According to r²SCAN, Mn2CuAl (Fm-3m, No. 225) has an E(lowest collinear) − E(noncollinear) of 74.8 meV per magnetic atom, an energy lowering due to spin noncollinearity with the structure frozen of 68.8 meV per magnetic atom, an energy gain of noncoplanar order over the lowest coplanar or collinear state of 0.0 meV per magnetic atom, an energy gain of the lowest magnetic state found (collinear or noncollinear) over the trial's own order of 74.8 meV per magnetic atom, a spin-spin angle θ_ij of the nearest noncollinear pair of 99 ° and a net moment per magnetic atom from an unconstrained noncollinear calculation of 2.36 μ_B. According to r²SCAN+U, FeMoO4 (I41md, No. 109) has an E(lowest collinear) − E(noncollinear) of 3.5 meV per magnetic atom, an energy lowering due to spin noncollinearity with the structure frozen of 4.2 meV per magnetic atom, an energy gain of noncoplanar order over the lowest coplanar or collinear state of 0.0 meV per magnetic atom, an energy gain of the lowest magnetic state found (collinear or noncollinear) over the trial's own order of 5.9 meV per magnetic atom, a spin-spin angle θ_ij of the nearest noncollinear pair of 56 ° and a net moment per magnetic atom from an unconstrained noncollinear calculation of 0.00 μ_B.